{"formula": "triclinic V2Ni5Rh2", "sg": "P-1, no. 2", "xc": "r2SCAN", "ε_2^inter(3 eV)": 18, "ε_2^inter(5 eV)": 6.8}
{"formula": "rhombohedral CoNi2Cu", "sg": "R-3m, no. 166", "xc": "r2SCAN", "ε_2^inter(0.5 eV)": 67, "ε_2^inter(0.75 eV)": 40, "ε_2^inter(1 eV)": 30, "ε_2^inter(1.25 eV)": 28, "ε_2^inter(1.5 eV)": 26, "ε_2^inter(2 eV)": 17}
{"formula": "trigonal La3PS2", "sg": "P-3m1, no. 164", "xc": "r2SCAN+rVV10", "ε_2^inter(3 eV)": 4.2, "ε_2^inter(5 eV)": 5.2}
{"formula": "Hf2CN", "sg": "R-3m", "xc": "r2SCAN", "ε_2^inter(3 eV)": 3.4, "ε_2^inter(5 eV)": 6.8}
{"formula": "orthorhombic ordered Hf0.5Zr0.5Au3", "sg": "Pmm2, no. 25", "xc": "r2SCAN", "ε_2^inter(0.5 eV)": 44, "ε_2^inter(0.75 eV)": 29, "ε_2^inter(1 eV)": 26, "ε_2^inter(1.25 eV)": 25, "ε_2^inter(1.5 eV)": 21, "ε_2^inter(2 eV)": 16}
{"formula": "cubic V2IrAl", "sg": "F-43m, no. 216", "xc": "r2SCAN", "ε_2^inter(0.5 eV)": 38, "ε_2^inter(0.75 eV)": 9.5, "ε_2^inter(1 eV)": 5.4, "ε_2^inter(1.25 eV)": 3.7, "ε_2^inter(1.5 eV)": 9.1, "ε_2^inter(2 eV)": 21}
{"formula": "orthorhombic CaMgPb", "sg": "Pnma, no. 62", "xc": "r2SCAN", "ε_2^inter(3 eV)": 18, "ε_2^inter(5 eV)": 5.6}
{"formula": "orthorhombic Ca4Au3Sn", "sg": "Pmm2, no. 25", "xc": "r2SCAN", "ε_2^inter(3 eV)": 6.5, "ε_2^inter(5 eV)": 4.9}
{"formula": "Nb2RhSi2", "sg": "P4/mbm", "xc": "r2SCAN", "ε_2^inter(0.5 eV)": 42, "ε_2^inter(0.75 eV)": 48, "ε_2^inter(1 eV)": 30, "ε_2^inter(1.25 eV)": 33, "ε_2^inter(1.5 eV)": 28, "ε_2^inter(2 eV)": 26}
{"formula": "rhombohedral Y8RhGe3Te4", "sg": "R-3m, no. 166", "xc": "r2SCAN+rVV10", "ε_2^inter(0.5 eV)": 12, "ε_2^inter(0.75 eV)": 12, "ε_2^inter(1 eV)": 10, "ε_2^inter(1.25 eV)": 13, "ε_2^inter(1.5 eV)": 14, "ε_2^inter(2 eV)": 11}
{"formula": "tetragonal BaPt2Bi2", "sg": "I4/mmm, no. 139", "xc": "r2SCAN+rVV10", "ε_2^inter(3 eV)": 8.0, "ε_2^inter(5 eV)": 9.1}
{"formula": "monoclinic Mg4PtSn", "sg": "C2/c, no. 15", "xc": "r2SCAN", "ε_2^inter(3 eV)": 12, "ε_2^inter(5 eV)": 3.3}
{"formula": "monoclinic Sr2PtP", "sg": "P21/m, no. 11", "xc": "r2SCAN+rVV10", "ε_2^inter(0.5 eV)": 10, "ε_2^inter(0.75 eV)": 8.6, "ε_2^inter(1 eV)": 8.2, "ε_2^inter(1.25 eV)": 6.2, "ε_2^inter(1.5 eV)": 5.8, "ε_2^inter(2 eV)": 16}
{"formula": "LaPdAl2", "sg": "Cmcm", "xc": "r2SCAN", "ε_2^inter(0.5 eV)": 41, "ε_2^inter(0.75 eV)": 30, "ε_2^inter(1 eV)": 35, "ε_2^inter(1.25 eV)": 31, "ε_2^inter(1.5 eV)": 24, "ε_2^inter(2 eV)": 21}
{"formula": "Ba2PtAu3Ge4", "sg": "P-4m2", "xc": "r2SCAN", "ε_2^inter(0.5 eV)": 51, "ε_2^inter(0.75 eV)": 25, "ε_2^inter(1 eV)": 32, "ε_2^inter(1.25 eV)": 23, "ε_2^inter(1.5 eV)": 16, "ε_2^inter(2 eV)": 15}
{"formula": "tetragonal Y2RuRh", "sg": "P4/mmm, no. 123", "xc": "r2SCAN", "ε_2^inter(0.5 eV)": 58, "ε_2^inter(0.75 eV)": 35, "ε_2^inter(1 eV)": 19, "ε_2^inter(1.25 eV)": 18, "ε_2^inter(1.5 eV)": 15, "ε_2^inter(2 eV)": 11}
{"formula": "V2CuAl", "sg": "P4/mmm", "xc": "r2SCAN", "ε_2^inter(3 eV)": 20, "ε_2^inter(5 eV)": 8.7}
{"formula": "trigonal La2AgGa3", "sg": "P3m1, no. 156", "xc": "r2SCAN", "ε_2^inter(3 eV)": 10, "ε_2^inter(5 eV)": 9.0}
{"formula": "Ba5Sn3", "sg": "I4/mcm", "xc": "r2SCAN", "ε_2^inter(3 eV)": 9.0, "ε_2^inter(5 eV)": 4.7}
{"formula": "monoclinic Zr8Co2Pt", "sg": "C2/m, no. 12", "xc": "r2SCAN", "ε_2^inter(3 eV)": 18, "ε_2^inter(5 eV)": 11}
{"formula": "orthorhombic Zr3P", "sg": "Pnma, no. 62", "xc": "r2SCAN", "ε_2^inter(3 eV)": 15, "ε_2^inter(5 eV)": 9.0}
{"formula": "SrPtZnGa", "sg": "R3m", "xc": "r2SCAN", "ε_2^inter(0.5 eV)": 42, "ε_2^inter(0.75 eV)": 47, "ε_2^inter(1 eV)": 35, "ε_2^inter(1.25 eV)": 20, "ε_2^inter(1.5 eV)": 16, "ε_2^inter(2 eV)": 7.5}
{"formula": "tetragonal Pd7GeSb2", "sg": "I4/mmm, no. 139", "xc": "r2SCAN", "ε_2^inter(0.5 eV)": 75, "ε_2^inter(0.75 eV)": 82, "ε_2^inter(1 eV)": 54, "ε_2^inter(1.25 eV)": 40, "ε_2^inter(1.5 eV)": 27, "ε_2^inter(2 eV)": 19}
{"formula": "tetragonal TaCo2Cu", "sg": "P4/mmm, no. 123", "xc": "r2SCAN", "ε_2^inter(0.5 eV)": 21, "ε_2^inter(0.75 eV)": 29, "ε_2^inter(1 eV)": 36, "ε_2^inter(1.25 eV)": 45, "ε_2^inter(1.5 eV)": 42, "ε_2^inter(2 eV)": 36}